Q: What does r²SCAN+rVV10 give for YZnPS (No. 166)?
A: The electron density of states mass is 1.3 m_e, the effective density of conduction states at 300 K is 3.8e+19 per cm³, the distance to the next conduction band is 0.61 eV, the hole mass is 0.69 m_e, the hole density of states mass is 1.8 m_e and the effective density of valence states at 300 K is 6.2e+19 per cm³.

Q: What does r2SCAN meta-GGA give for NaCuPd2F8 (P-1)?
A: The electron density of states mass is 14 m_e, the effective density of conduction states at 300 K is 1.3e+21 per cm³, the distance to the next conduction band of its spin is 0.18 eV, the hole mass is 20 m_e, the hole density of states mass is 13 m_e and the effective density of valence states at 300 K is 1.1e+21 per cm³.

Q: What does r²SCAN+rVV10 give for BaSn2S4 (Pnma)?
A: The electron density of states mass is 1.9 m_e, the effective density of conduction states at 300 K is 6.7e+19 per cm³, the distance to the next conduction band is 0.00 eV, the hole mass is 1.9 m_e, the hole density of states mass is 1.8 m_e and the effective density of valence states at 300 K is 5.8e+19 per cm³.

Task: estimate the r²SCAN+U result for CuCo2(AsO4)2 (No. 2).
Answer: electron density of states mass 8.8 m_e, effective density of conduction states at 300 K 6.6e+20 per cm³, distance to the next conduction band of its spin 2.10 eV, hole mass 4.4 m_e, hole density of states mass 4.9 m_e and effective density of valence states at 300 K 2.8e+20 per cm³

Task: estimate the r²SCAN+rVV10 result for Tl2Sc2PaS6 (No. 12).
Answer: electron density of states mass 2.3 m_e, effective density of conduction states at 300 K 8.9e+19 per cm³, distance to the next conduction band of its spin 0.03 eV, distance to the conduction bottom of the other spin 0.08 eV, hole mass 24 m_e and hole density of states mass 9.8 m_e

Task: estimate the r2SCAN meta-GGA result for ZnInGaSe2S2 (C2).
Answer: electron density of states mass 0.20 m_e, effective density of conduction states at 300 K 2.3e+18 per cm³, distance to the next conduction band 1.38 eV, hole mass 0.86 m_e, hole density of states mass 1.2 m_e and effective density of valence states at 300 K 3.2e+19 per cm³

Task: estimate the r2SCAN meta-GGA result for Tl2CaP4O12 (No. 82).
Answer: electron density of states mass 3.3 m_e, effective density of conduction states at 300 K 1.5e+20 per cm³, distance to the next conduction band 0.56 eV, hole mass 2.5 m_e, hole density of states mass 2.5 m_e and effective density of valence states at 300 K 1e+20 per cm³

Task: estimate the r²SCAN+rVV10 result for Na2SrNpCl8 (No. 10).
Answer: electron density of states mass 13 m_e, effective density of conduction states at 300 K 1.2e+21 per cm³, distance to the next conduction band of its spin 0.00 eV, distance to the conduction bottom of the other spin 0.52 eV, hole mass 7.6 m_e and hole density of states mass 11 m_e

Q: What does r²SCAN+rVV10 give for K3LiU3S8 (No. 166)?
A: The electron density of states mass is 6.9 m_e, the effective density of conduction states at 300 K is 4.5e+20 per cm³, the distance to the next conduction band of its spin is 0.01 eV, the distance to the conduction bottom of the other spin is 0.89 eV, the hole mass is 7.3 m_e and the hole density of states mass is 8.1 m_e.

Task: estimate the r²SCAN+U result for AgNiScF6 (No. 163).
Answer: electron density of states mass 0.40 m_e, effective density of conduction states at 300 K 6.4e+18 per cm³, distance to the next conduction band of its spin 0.40 eV, distance to the conduction bottom of the other spin 0.06 eV, hole mass 13 m_e and hole density of states mass 21 m_e

Q: What does r2SCAN meta-GGA give for NH4RbSO4 (Pnma)?
A: The electron density of states mass is 0.50 m_e, the effective density of conduction states at 300 K is 8.8e+18 per cm³, the distance to the next conduction band is 1.34 eV, the hole mass is 12 m_e, the hole density of states mass is 13 m_e and the effective density of valence states at 300 K is 1.2e+21 per cm³.

Task: estimate the r²SCAN+rVV10 result for C2H12FFeN6O8S2 (No. 15).
Answer: electron density of states mass 18 m_e, effective density of conduction states at 300 K 1.9e+21 per cm³, distance to the next conduction band of its spin 0.06 eV, hole mass 12 m_e, hole density of states mass 13 m_e and effective density of valence states at 300 K 1.1e+21 per cm³

Q: What does r2SCAN meta-GGA give for RbNp(AsO4)2 (R-3)?
A: The electron density of states mass is 9.4 m_e, the effective density of conduction states at 300 K is 7.2e+20 per cm³, the distance to the next conduction band of its spin is 0.00 eV, the distance to the conduction bottom of the other spin is 0.64 eV, the hole mass is 19 m_e and the hole density of states mass is 12 m_e.

Q: What does r2SCAN meta-GGA give for Ag3Mg2F7 (I4/mmm)?
A: The electron density of states mass is 0.50 m_e, the effective density of conduction states at 300 K is 8.8e+18 per cm³, the distance to the next conduction band is 1.81 eV, the hole mass is 8.2 m_e, the hole density of states mass is 27 m_e and the effective density of valence states at 300 K is 3.5e+21 per cm³.

Q: What does r²SCAN+rVV10 give for KPuSe4 (No. 125)?
A: The electron density of states mass is 10 m_e, the effective density of conduction states at 300 K is 8.4e+20 per cm³, the distance to the next conduction band of its spin is 0.00 eV, the hole mass is 7.9 m_e, the hole density of states mass is 10 m_e and the effective density of valence states at 300 K is 8.3e+20 per cm³.

Task: estimate the r2SCAN meta-GGA result for Na6Mg2(CO3)4(SO4) (Fd-3).
Answer: electron density of states mass 0.66 m_e, effective density of conduction states at 300 K 1.4e+19 per cm³, distance to the next conduction band 0.66 eV, hole mass 16 m_e, hole density of states mass 19 m_e and effective density of valence states at 300 K 2e+21 per cm³

Task: estimate the r2SCAN meta-GGA result for ordered Cs0.5K0.5Fe2S3 (No. 38).
Answer: electron density of states mass 14 m_e, effective density of conduction states at 300 K 1.3e+21 per cm³, distance to the next conduction band of its spin 0.00 eV, hole mass 7.5 m_e, hole density of states mass 7.8 m_e and effective density of valence states at 300 K 5.5e+20 per cm³

Q: What does r²SCAN+rVV10 give for Tl3US4 (No. 65)?
A: The electron density of states mass is 7.5 m_e, the effective density of conduction states at 300 K is 5.1e+20 per cm³, the distance to the next conduction band of its spin is 0.00 eV, the hole mass is 0.82 m_e, the hole density of states mass is 2.0 m_e and the effective density of valence states at 300 K is 7.1e+19 per cm³.

Task: estimate the r²SCAN+rVV10 result for SrYAgSe3 (No. 62).
Answer: electron density of states mass 0.81 m_e, effective density of conduction states at 300 K 1.8e+19 per cm³, distance to the next conduction band 0.14 eV, hole mass 0.81 m_e, hole density of states mass 1.1 m_e and effective density of valence states at 300 K 2.9e+19 per cm³

Q: What does r²SCAN+U give for Li5Mn2CrO8 (No. 12)?
A: The electron density of states mass is 6.2 m_e, the effective density of conduction states at 300 K is 3.9e+20 per cm³, the distance to the next conduction band of its spin is 0.01 eV, the hole mass is 12 m_e, the hole density of states mass is 11 m_e and the effective density of valence states at 300 K is 9.2e+20 per cm³.

Task: estimate the r2SCAN meta-GGA result for RaHgF4 (No. 15).
Answer: electron density of states mass 0.60 m_e, effective density of conduction states at 300 K 1.2e+19 per cm³, distance to the next conduction band 1.82 eV, hole mass 4.8 m_e, hole density of states mass 7.2 m_e and effective density of valence states at 300 K 4.9e+20 per cm³

Task: estimate the r2SCAN meta-GGA result for CsSbTeO6 (No. 74).
Answer: electron density of states mass 0.29 m_e, effective density of conduction states at 300 K 3.9e+18 per cm³, distance to the next conduction band 4.28 eV, hole mass 2.7 m_e, hole density of states mass 5.4 m_e and effective density of valence states at 300 K 3.1e+20 per cm³

Task: estimate the r²SCAN+rVV10 result for Cs6NiSi2S8 (No. 2).
Answer: electron density of states mass 3.9 m_e, effective density of conduction states at 300 K 2e+20 per cm³, distance to the next conduction band 1.39 eV, hole mass 27 m_e, hole density of states mass 16 m_e and effective density of valence states at 300 K 1.6e+21 per cm³

Task: estimate the r²SCAN+rVV10 result for K2TeI2Cl4 (I4/m).
Answer: electron density of states mass 2.5 m_e, effective density of conduction states at 300 K 9.7e+19 per cm³, distance to the next conduction band 0.83 eV, hole mass 1.2 m_e, hole density of states mass 1.1 m_e and effective density of valence states at 300 K 3e+19 per cm³

Task: estimate the r2SCAN meta-GGA result for Ag4RhF7 (No. 12).
Answer: electron density of states mass 2.4 m_e, effective density of conduction states at 300 K 9.3e+19 per cm³, distance to the next conduction band 0.59 eV, hole mass 4.4 m_e, hole density of states mass 9.6 m_e and effective density of valence states at 300 K 7.5e+20 per cm³

Q: What does r2SCAN meta-GGA give for Ba3Mg2Cu2P4 (No. 164)?
A: The electron density of states mass is 2.0 m_e, the effective density of conduction states at 300 K is 7.1e+19 per cm³, the distance to the next conduction band is 0.19 eV, the hole mass is 0.39 m_e, the hole density of states mass is 1.0 m_e and the effective density of valence states at 300 K is 2.6e+19 per cm³.

Q: What does r2SCAN meta-GGA give for lanthanum dioxymonocyanamide (La2O2(CN2)) (No. 194)?
A: The electron density of states mass is 3.9 m_e, the effective density of conduction states at 300 K is 2e+20 per cm³, the distance to the next conduction band is 0.00 eV, the hole mass is 2.3 m_e, the hole density of states mass is 14 m_e and the effective density of valence states at 300 K is 1.3e+21 per cm³.

Q: What does r²SCAN+rVV10 give for CsTmCdTe3 (No. 63)?
A: The electron density of states mass is 0.82 m_e, the effective density of conduction states at 300 K is 1.9e+19 per cm³, the distance to the next conduction band is 0.21 eV, the hole mass is 0.49 m_e, the hole density of states mass is 0.73 m_e and the effective density of valence states at 300 K is 1.6e+19 per cm³.

Q: What does r²SCAN+rVV10 give for TeOF2 (No. 52)?
A: The electron density of states mass is 1.9 m_e, the effective density of conduction states at 300 K is 6.8e+19 per cm³, the distance to the next conduction band is 0.36 eV, the hole mass is 2.2 m_e, the hole density of states mass is 2.2 m_e and the effective density of valence states at 300 K is 8e+19 per cm³.

Task: estimate the r²SCAN+rVV10 result for C7H3NO4Zn (Pna21).
Answer: electron density of states mass 8.6 m_e, effective density of conduction states at 300 K 6.3e+20 per cm³, distance to the next conduction band 0.00 eV, hole mass 4.7 m_e, hole density of states mass 10 m_e and effective density of valence states at 300 K 8.3e+20 per cm³

Q: What does r2SCAN meta-GGA give for ordered Sr1.5Ca0.5UN3 (No. 12)?
A: The electron density of states mass is 0.72 m_e, the effective density of conduction states at 300 K is 1.5e+19 per cm³, the distance to the next conduction band of its spin is 0.30 eV, the hole density of states mass is 17 m_e, the effective density of valence states at 300 K is 1.8e+21 per cm³ and the distance to the next valence band of its spin is 0.09 eV.

Q: What does r²SCAN+rVV10 give for vacancy-ordered double perovskite cesium hexachlorotitanate?
A: The electron density of states mass is 8.3 m_e, the effective density of conduction states at 300 K is 6e+20 per cm³, the distance to the next conduction band is 0.00 eV, the hole mass is 2.5 m_e, the hole density of states mass is 8.9 m_e and the effective density of valence states at 300 K is 6.7e+20 per cm³.